Computed values

Crystal, Symmetry, Functional, Remark, Result
KPdSbO5, C2/m, r2SCAN+rVV10, -, unit cell volume 500.2 Å³; number of formula units Z 4
rhombohedral manganese disulfide (MnS2), R-3m, r2SCAN+rVV10, -, cell volume (hexagonal axes) 180.8 Å³; number of atoms in the cell 9; volume per atom 20.09 Å³
TiVO4, C2/m, r2SCAN, -, conventional cell volume 245.5 Å³; number of formula units Z 4
hexagonal Zr3Se, P6_322, PBEsol, -, unit cell volume 184.4 Å³; number of formula units Z 2
tetragonal GaAlCu2Ir2Zr2, P-4m2, PBEsol, -, unit cell volume 122.4 Å³; number of atoms in the cell 8
cubic sodium iodide (NaI), Fm-3m, LDA, -, volume of the unit cell 244.1 Å³; number of formula units Z 4; volume per atom 30.51 Å³
monoclinic Cr2FeLiO8, C2/m, r2SCAN+U, -, unit cell volume 286.1 Å³; number of atoms in the cell 24
trigonal BaAs2O6, P-31m, r2SCAN, -, volume of the conventional unit cell (9 atoms) 122.0 Å³; volume per atom 13.55 Å³
cadmium telluride (CdTe), -, LDA, -, unit cell volume 268.4 Å³; number of formula units Z 4
tetragonal CrAg2Si, I4/mmm, r2SCAN, -, unit cell volume 255.5 Å³; number of formula units Z 4
monoclinic CoIrCr, P2_1/m, MACE-MPA-0 (machine-learned potential), -, unit-cell volume (Z = 2) 72.30 Å³
orthorhombic GaW5Ta6, Immm, r2SCAN, -, unit cell volume 402.5 Å³; number of formula units Z 2
cubic FeRuHfSc, F-43m, AM05, -, unit cell volume (Z = 4) 246.0 Å³
rock-salt cobalt(II) oxide, Fm-3m, r2SCAN, -, volume of the conventional unit cell 75.76 Å³; number of atoms in the cell 8; volume per atom 9.470 Å³
rhombohedral Hg5Se2Te3, R-3m, LDA, -, unit cell volume (hexagonal axes) 743.7 Å³; number of formula units Z 3
rhombohedral AlIn3As4, R3m, LDA, -, unit-cell volume (hexagonal axes) 629.9 Å³; number of atoms in the cell 24
Ga2TiO5, P21/c, HSE06, -, volume of the conventional unit cell 353.3 Å³; number of formula units Z 4
ScZrFe4, F-43m, r2SCAN, -, unit cell volume (24 atoms) 353.5 Å³; volume per atom 14.73 Å³
hexagonal NiLaAs, P6_3/mmc, r2SCAN, -, volume of the unit cell (Z = 2) 123.2 Å³
rhombohedral TlSn2P3O12, R-3c, r2SCAN, -, "unit cell volume (hexagonal axes, 108 atoms) 1508 Å³; volume per atom 13.96 Å³"
GaBiSe4, Cmmm, HSE06, doubtful: it relaxed to a cell whose proportions differ from the given one's by over 8%, conventional cell volume 320.6 Å³; number of atoms in the cell 12
tetragonal Zn2Ni4La, I4/mmm, PBEsol, -, unit-cell volume (14 atoms) 193.8 Å³
tetragonal AgRbSe, P4/nmm, r2SCAN, -, unit cell volume 169.6 Å³; number of atoms in the cell 6; volume per atom 28.26 Å³
Pd8Sn2B, Immm, r2SCAN, -, cell volume 335.5 Å³; number of atoms in the cell 22
Mo2Zn2C, P63/mmc, BEEF-vdW, -, unit cell volume 149.6 Å³; number of formula units Z 2
orthorhombic AgMgAsO4, Cmcm, r2SCAN, -, volume of the unit cell (28 atoms) 337.4 Å³
PbGe4, R-3m, PBEsol, -, "unit cell volume (hexagonal axes, Z = 6) 768.4 Å³"
NiAu2Zn, I-4m2, r2SCAN, -, unit cell volume (Z = 2) 117.9 Å³
rhombohedral PbYbTe2, R-3m, PBE, -, unit cell volume (hexagonal axes) 407.5 Å³; number of atoms in the cell 12
tetragonal Al4InAs4Sb, I-4m2, MACE-MPA-0 (machine-learned potential), -, cell volume V 513.8 Å³; number of atoms in the cell 20
triclinic Ir2IBr5, P1, rVV10, -, cell volume 225.8 Å³; number of formula units Z 1; volume per atom 28.23 Å³
tetragonal Sc2CaTe4, I422, HSE06, -, unit-cell volume (14 atoms) 481.5 Å³